Simulation summary

HSE06 run on monoclinic ZrO2 in P21/c, C on O's site next to Nb on Zr's site (remark: the host may rearrange around C_O–Nb_Zr(+5); C_O–Nb_Zr(+5) may not be converged) finished: metastable (6+/5+) thermodynamic transition level above the valence band edge = 1.82 eV, metastable (6+/5+) thermodynamic transition level below the conduction band edge = 3.39 eV, metastable (5+/4+) thermodynamic transition level above the valence band edge = 2.43 eV, metastable (5+/4+) thermodynamic transition level below the conduction band edge = 2.78 eV
r2SCAN run on La₂NiGa₁₂ intermetallic in P4/nbm, #125, (100) surface plane, outermost layer 2 Ga, subsurface La₂NiGa₄ finished: WF = 3.8 eV
r2SCAN+rVV10 run on C₁₄H₁₃N₃O₇ in P1̄, #2 finished: atomic volume = 9 Å³ per atom
r2SCAN+rVV10 run on LaBiS (lanthanum bismuth sulfide) in P4/nmm, #129 finished: unscreened intraband plasma energy = 5.17 eV, smallest principal Drude plasma energy ħω_p = 0.77 eV, lowest plasmon frequency = 11.65 eV, solar absorptance of an opaque sample = 45 %, spectral extent of optical hyperbolicity = 1.50 eV
r2SCAN run on RbMnRhAs2 in I-4m2 finished: magnetic moment = 0.0 Bohr magnetons per atom
r2SCAN+rVV10 run on Cs₂NaSnSb₂ (cesium sodium tin antimonide) in Ibam, #72 finished: D(EF) = 0.23 per eV per atom
r2SCAN+rVV10 with HSE06 band edges run on α-Bi₂O₂(SeO₃) in Aem2, #39, interstitial lithium (Liᵢ), at the chemical potential limit most favorable to the defect (remark: further charges may be stable) finished: defect formation energy at the valence band maximum (q = +1) = -0.96 eV, defect formation energy at the valence band maximum (q = 0) = 2.22 eV
HSE06 run on LiAg₂F₆ (lithium silver fluoride) in C2/c, #15 finished: calculated band gap = 2.0 eV
r2SCAN run on CaPdNiP₂ (calcium palladium nickel phosphide) in I4̄m2, #119 finished: e-ph resistivity at 300 K (I ∥ ab) = 28.38 μΩ cm, phonon resistivity ρph parallel to c at T = 300 K = 11.99 μΩ cm, electron-phonon coupling strength λ = 0.406, 300 K electron mean free path = 7.207 nm
r2SCAN run on LaRh₂Zn₉ intermetallic in I4₁/amd, #141 finished: unscreened intraband plasma energy = 3.39 eV, smallest principal Drude plasma energy ħω_p = 3.27 eV, lowest plasmon frequency = 13.01 eV, plasmonic FOM (−Re ε/Im ε) at 633 nm = 0.36, solar absorptance of an opaque sample = 34 %, visible light transmittance of a 10 nm film = 23 %
r2SCAN + spin-orbit coupling run on GaRhS₃ (gallium rhodium sulfide) in Pnma, #62, mobile electrons finished: Seebeck coefficient S at T = 600 K and doping concentration 1e+18 cm⁻³ = -766 uV/K, Seebeck coefficient S at T = 600 K and doping concentration 1e+19 cm⁻³ = -568 uV/K, Seebeck coefficient S at T = 600 K and doping concentration 1e+20 cm⁻³ = -371 uV/K, Seebeck coefficient S at T = 600 K and doping concentration 1e+21 cm⁻³ = -184 uV/K
r2SCAN with HSE06 band edges run on ErBi2O4Cl in P4/mmm, F on O's site, in the growth that favours it most finished: defect formation energy E^f for a mid-gap Fermi level = -0.61 eV